First-principles data

Task: estimate the r2SCAN result for ordered BePbP1.5Sb0.5 (C2, no. 5).
Answer: unit cell volume (16 atoms) 364.7 Å³

Task: estimate the PET-OMAD-S (machine-learned potential) result for Sc2C (P-3m1, no. 164).
Answer: unit-cell volume 52.64 Å³, number of atoms in the cell 3 and volume per atom 17.55 Å³

Task: estimate the r2SCAN result for Sm4GaSbS9 (Aea2, no. 41).
Answer: unit-cell volume (120 atoms) 2765 Å³ and volume per atom 23.04 Å³

Task: estimate the HSE06 result for TaTi2Fe3As3 (Amm2, no. 38).
Answer: unit-cell volume (18 atoms) 237.7 Å³

Task: estimate the r2SCAN result for Sr2AgAuCo2Si4 (C222, no. 21).
Answer: cell volume 364.6 Å³ and number of atoms in the cell 20

Q: What does r2SCAN give for La3Al15Zr5O37 (Cc) (remark: doubtful: the cell isn't fully relaxed)?
A: The unit cell volume (240 atoms) is 2665 Å³.

Task: estimate the optB88-vdW result for rock-salt HfN (Fm-3m).
Answer: unit-cell volume (Z = 4) 93.18 Å³ and volume per atom 11.65 Å³

Q: What does PBEsol give for AsSbSTe2 (Cm, no. 8)?
A: The unit cell volume is 530.7 Å³, the number of formula units Z is 4 and the volume per atom is 26.53 Å³.

Q: What does r2SCAN give for LaCu2Si (Cmcm)?
A: The unit cell volume is 294.6 Å³ and the number of atoms in the cell is 16.

Q: What does PBEsol give for InGaAsSb (R3m)?
A: The cell volume V (hexagonal axes) is 342.7 Å³ and the number of formula units Z is 3.

Task: estimate the PBEsol result for ordered In0.8Al0.2As (R3m, no. 160).
Answer: volume of the unit cell (hexagonal axes) 813.8 Å³, number of atoms in the cell 30 and volume per atom 27.13 Å³

Task: estimate the r2SCAN result for Hf6Zn6O (Fd-3m, no. 227).
Answer: unit cell volume (104 atoms) 1673 Å³

Q: What does r²SCAN+rVV10 give for CsNaO (R-3m, no. 166)?
A: The cell volume (hexagonal axes, 18 atoms) is 404.3 Å³.

Task: estimate the r2SCAN result for Heusler ScNi2In.
Answer: cell volume V (Z = 4) 241.6 Å³

Task: estimate the r2SCAN result for DyAsSe (Pnma, no. 62).
Answer: unit cell volume (12 atoms) 266.8 Å³

Task: estimate the MACE-MPA-0 (machine-learned potential) result for Ca2ZrSnO6 (Fm-3m, no. 225).
Answer: unit cell volume (40 atoms) 557.2 Å³